Computed values

r2SCAN gives GaHfS (space group P4/nmm) a calculated band gap including spin-orbit coupling of 0.00 eV. r2SCAN predicts that Ti2V11 (space group R-3m) has an electric field gradient Vzz at Ti of -2.71 ×10²¹ V/m², a quadrupole asymmetry parameter for titanium of 0.00, a Ti quadrupolar coupling constant CQ (absolute value) of 16.2 MHz and a highest ν_NQR(Ti) of 3.47 MHz. r2SCAN predicts that monoclinic Ca₂Rh₂In₃Sn (space group Cm) has a N(EF) of 0.48 per eV per atom. r2SCAN predicts that hexagonal PrCo₃Ga₂ (space group P6/mmm) has a maximum atomic-sphere spin moment excluding 4f moments of 1.85 Bohr magnetons. r²SCAN+rVV10 predicts that tetragonal La₅GaSe₈ (space group I4̄) has a vibrational free energy at 50 K of 20 meV atom⁻¹, a vibrational free energy at 100 K of 14 meV atom⁻¹, a vibrational free energy at 200 K of -12 meV atom⁻¹, a vibrational free energy at 298 K of -50 meV atom⁻¹, a vibrational free energy at 600 K of -211 meV atom⁻¹ and a vibrational free energy at 1000 K of -484 meV atom⁻¹. r²SCAN+rVV10 predicts that OsSe2Cl12 (space group Fdd2) has a maximum integrated spin magnetization within an atomic sphere of 1.15 Bohr magnetons, an average spin splitting within 1 eV below the valence band maximum of 0.031 eV, an average spin splitting within 1 eV above the conduction band minimum of 0.018 eV and an altermagnetic stabilisation energy, min E_other − min EAM of -0.1 meV per magnetic atom. r2SCAN predicts that a dilute Ga solute in Zr3Te (space group I-4) (remark: it replaces Te; with a chemical potential of -2.31 eV for the replaced atom) has a dissolution energy from the elemental solute of -1.80 eV. r2SCAN gives Nb2Ni9Al (space group P4/mmm) (remark: metallic, and in good metals electrons carry most of the heat) a K/μ of 2.41, a longitudinal sound velocity of 6.23 km/s, a shear sound velocity of 3.22 km/s, a mean acoustic wave velocity of 3.60 km/s, a T_Debye of 472 K and an amorphous limit of the lattice thermal conductivity of 1.4 W/(m K).